Calculated properties

SiSSe (space group P3m1, trigonal) / PET-MAD-S 1.6+D3(BJ) (machine-learned potential) / cell volume: 58.74 Å³ / number of atoms in the cell: 3
HfAu4 (space group I4/m) / HSE / cell volume (10 atoms): 178.2 Å³ / volume per atom: 17.82 Å³
PtPd2Au (space group R-3m) / EAM (force field) / cell volume (hexagonal axes): 183.1 Å³ / number of formula units Z: 3
NiC4N4H4 (space group C2/m, monoclinic) / r²SCAN+rVV10 / cell volume: 985.1 Å³ / number of formula units Z: 6